DFT results

[PBEsol] YNi₂B₂C (space group I4/mmm): cell volume = 126.7 Å³, number of atoms in the cell = 12
[MACE-MPA-0 (machine-learned potential)] Ge₃ZrSn₂O₉ (space group Cmmm): cell volume (Z = 2) = 422.2 Å³
[r²SCAN+U] perovskite NdCrO₃: cell volume (20 atoms) = 231.0 Å³, volume per atom = 11.55 Å³
[rSCAN] AlP (space group P42/mnm): cell volume (8 atoms) = 170.9 Å³, volume per atom = 21.37 Å³